Computed values

According to r2SCAN meta-GGA, tetragonal Zn2GeSiAs4 (space group I-42m, #121) has a V/N of 22.0 Å³/atom. According to r2SCAN meta-GGA, orthorhombic LiTlRhF6 (space group Cmm2, #35) has an avg. Bader charge (Li) of 0.93 e, an avg. Bader charge (Tl) of 1.40 e, an avg. Bader charge (Rh) of 1.71 e and an avg. Bader charge (F) of -0.67 e.